{"compound": "Fe4O5F3", "space_group": "P-1", "method": "r²SCAN+U shifted to the HSE06 gap", "n(589 nm) at 33° from the a axis": 1.83, "RI at 589 nm (26° from the c axis)": 2.19, "refractive index at 589 nm in a direction 40° from the b axis": 3.21}
{"compound": "CePd2GeSi", "space_group": "I4mm", "method": "r2SCAN meta-GGA", "number of 5d electrons per cerium atom in filled states": 2.2, "occupied Ce 5d band center relative to the Fermi level [eV]": -2.52, "number of 4f electrons per cerium atom in filled states": 1.1, "occupied Ce 4f band center relative to the Fermi level [eV]": -0.41, "number of 4d electrons per palladium atom in filled states": 9.2, "occupied Pd 4d band center relative to the Fermi level [eV]": -3.58}
{"compound": "Ag2ZnAl", "space_group": "Imm2", "method": "r2SCAN meta-GGA", "number of 4d electrons per silver atom in filled states": 9.8, "occupied Ag 4d band center relative to the Fermi level [eV]": -5.85, "number of 3d electrons per zinc atom in filled states": 10, "occupied Zn 3d band center relative to the Fermi level [eV]": -8.17, "number of 3p electrons per aluminum atom in filled states": 2.9, "occupied Al 3p band center relative to the Fermi level [eV]": -4.05}
{"compound": "IrB", "space_group": "P-6m2", "method": "r2SCAN meta-GGA", "net magnetic moment μ [Bohr magnetons per atom]": 0.00}
{"compound": "L12 LaPb3", "method": "r2SCAN meta-GGA", "R at λ = 450 nm [%]": 66, "R at λ = 550 nm [%]": 71, "R at λ = 633 nm [%]": 72, "R at λ = 650 nm [%]": 72}
{"compound": "molybdomenite (lead selenite)", "method": "r2SCAN meta-GGA", "energy above the ground-state hull [meV per atom]": 0.0, "cohesive energy (E_coh) [eV per atom]": 3.89, "calculated density [g cm⁻³]": 6.95, "formation energy with SOC [eV per atom]": -1.045, "lab value": "density 7 g/cm³ (monoclinic, 298 K), formation enthalpy -127.3 kcal/mol, or -1.104 eV/atom (298 K)"}
{"compound": "WTa2Al8", "space_group": "C2/m", "system": "uniaxial strain ∥ [001]: -2%", "method": "DFT (PBEsol)", "average DOS within approximately ±0.4 eV of the Fermi level [states/eV per atom]": 0.396, "strain energy [meV per atom]": 3.324, "uniaxial tensile stress (negative in compression) [GPa]": -3.499}
{"compound": "C49 zirconium disilicide", "system": "at a temperature of 300 K", "method": "r2SCAN meta-GGA", "median group velocity of heat-carrying phonons along the direction of highest thermal conductivity [km/s]": 2.8, "median phonon lifetime (heat-carrying modes, κ_max direction) [ps]": 9.7}
{"compound": "LaSc3Se6", "space_group": "P21/m", "system": "V(Sc) (q = 0), in the scandium-rich limit", "method": "r2SCAN meta-GGA", "energy of formation [eV]": 6.40}
{"compound": "Ba3HfZr2O9", "space_group": "P-3m1", "system": "[0001], [11-20] shear strain component = +1.12%", "method": "DFT (PBEsol)", "lowest optical-branch frequency at the BZ center (negative for an imaginary mode) [cm^-1]": 82.84}
{"compound": "Pd5PbSb", "space_group": "P4/mmm", "method": "r2SCAN meta-GGA", "theoretical electronic band gap [eV]": 0.00}
{"compound": "PbGe8Si3", "space_group": "P3m1", "system": "under an applied pressure of 4 GPa", "method": "DFT (PBEsol)", "cell volume per atom [Å³ per atom]": 22.1}
{"compound": "Ta2S", "space_group": "Pbcm", "system": "at a temperature of 600 K", "method": "r2SCAN meta-GGA", "median free path of the heat carriers [nm]": 25, "median group speed of heat-conducting phonon modes [km/s]": 2.1, "median phonon lifetime (heat-carrying modes) [ps]": 12}
{"compound": "CaPdPtGe2", "space_group": "P4/nmm", "method": "r2SCAN meta-GGA", "real part of the dielectric constant at a wavelength of 633 nm": -13, "imaginary permittivity ε″ at 633 nm": 13}
{"compound": "Ag2CdSnTe2Se2", "space_group": "Fmm2", "method": "HSE06 + SOC", "intrinsic a-axis thermopower at 300 K [μV/K]": -144, "intrinsic a-axis thermopower at 600 K [μV/K]": -51, "intrinsic a-axis thermopower at 900 K [μV/K]": -1, "b-axis Seebeck coefficient αb (undoped, T = 300 K) [μV/K]": -579, "b-axis Seebeck coefficient αb (undoped, T = 600 K) [μV/K]": -348, "b-axis Seebeck coefficient αb (undoped, T = 900 K) [μV/K]": -271}
{"compound": "MgRhGa", "space_group": "P-62m", "method": "r2SCAN meta-GGA", "real part of the dielectric constant at a wavelength of 633 nm": -11, "imaginary permittivity ε″ at 633 nm": 18}